First-principles data

RbIn₂UBr₆ [No. 146]
functional: HSE
calculated band gap E_g: 2.91 eV

K2AlHF4 [P4/mmm]
functional: r²SCAN
electron effective mass for density of states calculations: 1.9 m_e
N_c at 300 K: 6.6e+19 per cm³
energy of the next conduction band above the lowest one: 2.16 eV
hole effective mass m_h*: 7.5 m_e
effective hole mass for density of states calculations: 10 m_e
N_V (300 K): 8e+20 per cm³

Ho5Si3C [P63/mcm]
functional: r²SCAN
V_zz(Si): 3.94 ×10²¹ V/m²
Si quadrupolar asymmetry parameter η_Q: 0.23
V_zz(C): -1.19 ×10²¹ V/m²
C quadrupolar asymmetry parameter η_Q: 0.00

Zn₄BeS₅ [No. 119]
functional: r²SCAN
mean CLTE (1300 K): 8.7 ppm/K

Cs₂CaSnO₄ [No. 10]
functional: SevenNet-l3i5 (machine-learned potential)
V/N: 18.1 A^3/atom

SrPbSiS4 [P21/m]
functional: HSE
calculated band gap E_g: 3.30 eV

ThTaN₃ [No. 62]
functional: r2SCAN+rVV10
shear elastic modulus: 142 GPa
Young's modulus: 361 GPa

Zr4Ge2CN [P-3m1]
functional: r²SCAN
Zr 4d projected DOS at the Fermi level (states/eV per Zr atom): 0.54
Ge 4s projected DOS at the Fermi level (states/eV per Ge atom): 0.020
Ge 4p projected DOS at the Fermi level (states/eV per Ge atom): 0.31
C 2p projected DOS at the Fermi level (states/eV per C atom): 0.060
N 2p projected DOS at the Fermi level (states/eV per N atom): 0.072

AgInF₄ [No. 65]
functional: r2SCAN shifted to the HSE06 gap
long-wavelength index of refraction: 1.55
electronic contribution to the dielectric constant: 2.40
optical constant n at 589 nm: 1.57
birefringence Δn at long wavelengths: 0.044
589 nm birefringence: 0.048
Abbe no.: 31

Li₄CdSn₂S₇ [No. 9]
functional: r²SCAN
V_zz(Cd): 1.75 ×10²¹ V/m²
Cd quadrupolar asymmetry parameter η_Q: 0.18

vanadium tetrafluoride (VF₄) [No. 12]
functional: HSE
largest absolute integrated magnetization in any V atomic sphere: 0.76 μB

amorphous 67.5HfO₂·18.3Al₂O₃·7.1TiO₂·7.1ZrO₂
functional: r2SCAN+rVV10
remark: a learned potential made the glass
average Al Born effective charge Z*: 2.99 e
average Hf Born effective charge Z*: 4.91 e
average O Born effective charge Z*: -2.34 e
average Ti Born effective charge Z*: 4.56 e
average Zr Born effective charge Z*: 4.99 e

SrAgAu₂Al₂ [No. 164]
functional: r²SCAN
V_zz(Sr): -2.39 ×10²¹ V/m²
Sr quadrupolar asymmetry parameter η_Q: 0.00
size of the Sr NMR quadrupolar coupling C_Q: 17.6 MHz
highest pure quadrupole resonance frequency of strontium: 2.94 MHz
V_zz(Ag): 3.18 ×10²¹ V/m²
Ag quadrupolar asymmetry parameter η_Q: 0.00

RbKLiTiOF₅ [No. 44]
functional: DD-r2SCANH+SOC
calculated band gap E_g: 9.08 eV

Al₂Sc₃Ga₂N₇ [No. 107]
functional: MACE-MPA-0 (machine-learned potential)
V/N: 10.3 A^3/atom

RhIrSi [F-43m]
functional: r²SCAN
interband contribution to ε_2 at 3 eV: 7.7
interband contribution to ε_2 at 5 eV: 10